At the r2SCAN meta-GGA level, LiBaYO3 in Cmcm shows a mean Bader charge (Li) of 0.86 e, a mean Bader charge (Ba) of 1.54 e, a mean Bader charge (Y) of 2.15 e and a mean Bader charge (O) of -1.52 e.
According to r2SCAN+rVV10, Au5Bi6 in C2/m has a plasma frequency of 5.19 eV, a rms Fermi velocity of 8.06 ×10⁵ m/s, a resistivity times mean free path of 15.8 ×10⁻¹⁶ Ω m², a lowest plasma frequency of 4.64 eV, a highest plasma frequency of 5.48 eV and a resistivity times mean free path along best axis of 14.1 ×10⁻¹⁶ Ω m².
At the r2SCAN meta-GGA level, Hg3AsS4Cl in P63mc shows a bulk modulus of 28 GPa.
At the r2SCAN meta-GGA level, the Ti6Mn5Si(0 1 1) surface in Pmmn (Si termination above 2 Ti) shows an outer atoms move out from slab middle (Si) of -0.18 Å.
At the r2SCAN meta-GGA level, Y3RuPd2 in P4/mmm shows an interband ε2 (3 eV) of 7.4 and an interband ε2 (5 eV) of 8.4.
According to DFT (PBEsol), MnPt5 in Cmmm has a formation energy of -0.22 eV/atom.
According to r2SCAN meta-GGA, ScHfRh2 in P4/mmm has a unscreened plasma energy of free electrons of 5.85 eV, a least unscreened plasma energy over polarisations of 4.71 eV, a lowest plasmon of 11.90 eV, a plasmonic quality −ε1/ε2 at 633 nm of 0.30, a sunlight absorbed by an opaque piece of 43 % and a daylight through a 10 nm film of 46 %.
At the HSE06 hybrid DFT level, CaFeRuP2 in I-4m2 shows a computed band gap of 0.00 eV.
According to r2SCAN+U+rVV10 shifted to the HSE06 gap, YAgMnCl6 in P-31c has an onset of direct absorption at 1 per μm of 4.80 eV, a computed onset above band gap of 0.24 eV, an onset of direct absorption at 10 per μm of 5.26 eV, a direct absorption at 589 nm of 0.00 per μm and an efficiency of an ideal solar cell 0.5 μm thick by direct absorption of 0.0 %.
At the r2SCAN meta-GGA level, the (001) surface of SrGa2O4 in P21 shows a surface ionization energy of 5.42 eV.
At the r2SCAN+rVV10 level, CsHgGa2I8 in P-3 shows an energy above hull of 64 meV/atom, a cohesive energy of 2.30 eV/atom, a density of 4.94 g/cm³ and a formation energy with spin-orbit coupling of -0.681 eV/atom.
At the HSE06 hybrid DFT level, Pt2S3 in Pmmn shows a computed band gap of 0.00 eV.
According to r2SCAN meta-GGA, YPd4Ge in Pmma has a permittivity at 633 nm (ε1) of -3.0 and a permittivity at 633 nm (ε2) of 23.
At the r2SCAN+rVV10 level, C14H16N2S in P-1 shows an electron mass (along a) of 1.5 m_e.
At the r2SCAN + SOC level, Ni4Rh2Zn in C2/m shows a spin magnetisation of 0.61 T.
According to r2SCAN+rVV10 with HSE06 band edges, interstitial H in GaSe2 in P1 (in the growth that favours it most) has a formation energy with Fermi level in mid gap of 1.16 eV.
According to r2SCAN+rVV10, CaGeSe2 in R-3m has a volume of 24.2 Å³/atom.
At the PET-OMat-S (machine-learned potential) level, Zn4NiCuGa2 in P4/mmm (remark: without LO-TO splitting) shows a highest zone-center phonon of 227 cm-1.
At the r2SCAN+rVV10 level, PdGaF7 in P-1 shows an exfoliation energy of 20.3 meV/Å².
According to r2SCAN meta-GGA, HfFeGa5 in P4/mmm has an elastic constant (C11) of 202 GPa, an elastic constant (C12) of 37.5 GPa, an elastic constant (C13) of 77.9 GPa, an elastic constant (C33) of 184 GPa, an elastic constant (C44) of 57.5 GPa and an elastic constant (C66) of 47.0 GPa.
According to r2SCAN meta-GGA, MnHg2In4Pb2 in P2/m (wavelength: 633, thickness: 10) has a least plasma energy over polarisations of 3.87 eV, a ratio of the second-greatest to the greatest of the three principal plasma energies of 0.83, a reflectance at 633 nm of 75 %, a plasmonic quality −ε1/ε2 at 633 nm of 0.93, a lightness L* of 88 and a redness a* of 1.
According to r2SCAN meta-GGA, Mg3Ag2 in I4/mmm has a states at the Fermi level per eV per atom of its element (Ag 4d) of 0.022.
At the r2SCAN meta-GGA level, Y2Au3Zn4Ga in P-4m2 shows a colour CIELAB (L*) of 81, a colour CIELAB (a*) of 6, a colour CIELAB (b*) of 15 and a colour CIELAB (C*) of 16.
At the HISS level, ordered ScAl0.5In0.5 in Fm-3m shows a bulk modulus of 78 GPa.